crystal; space group; system; method; remark; formation energy with Fermi level in mid gap [eV]
cubic diamond (C); -; Cr interstitial defect, Δμ at the growth limit of lowest defect ΔH_f; r2SCAN with HSE06 band edges; -; 15.42
NaPrTe2; Fd-3m, cubic; substitutional N impurity at the Te site, Δμ at the growth limit of lowest defect ΔH_f; r2SCAN+rVV10 with HSE06 band edges; -; 1.34
orthorhombic Sb2Se3; -; substitutional Te impurity at the Sb site, 4c site at fractional coordinates (0.03, 0.25, 0.17), growth optimized for forming this defect; r2SCAN+rVV10 with HSE06 band edges; further charges may be stable; 0.38
Sr2CaO3; P-3m1, trigonal; substitutional Eu impurity at the Ca site, Δμ at the growth limit of lowest defect ΔH_f; r2SCAN with HSE06 band edges; -; -0.67
Sr2Bi2O2S3; C2/m, monoclinic; substitutional N impurity at the S site, 4i site, fractional coordinates 0.37, 0, 0.29, growth regime where this defect forms most readily; r2SCAN with HSE06 band edges; -; 3.22
ordered Sb2Se0.75S2.25; P-1, triclinic; substitutional N impurity at the Se site, 2i site, fractional coordinates 0.27, 0.3, 0.29, growth regime where this defect forms most readily; r2SCAN+rVV10 with HSE06 band edges; further charges may be stable; 2.23
Cu2HfTe2Se; C2/m; Nb on Hf's site, in the growth that favours it most; r2SCAN with HSE06 band edges; -; 1.22
Si2(CN2)N2; Aea2, orthorhombic; substitutional Cr impurity at the C site, reservoirs: phases into which the host would decompose; r2SCAN with HSE06 band edges; -; 4.03
2H-WTe2; -; substitutional Mo impurity at the W site, Δμ at the growth limit of lowest defect ΔH_f; r2SCAN+rVV10 with HSE06 band edges; further charges may be stable; 0.01
alpha-BeI2; Ibam, orthorhombic; substitutional Mg impurity at the Be site, reservoirs: phases into which the host would decompose; r2SCAN+rVV10 with HSE06 band edges; -; 0.42
Ba2GeAs2; P21/c, monoclinic; substitutional O impurity at the As site, 4e site, x = 0.24, y = 0.6, z = 0.66, in the growth limit that most favours the defect; r2SCAN+rVV10 with HSE06 band edges; -; 1.37
HoMoB4; Pbam, orthorhombic; substitutional C impurity at the B site, 4h site at (0.11, 0.55, 0.5), under the most favorable growth conditions for the defect; r2SCAN with HSE06 band edges; further charges may be stable; 0.57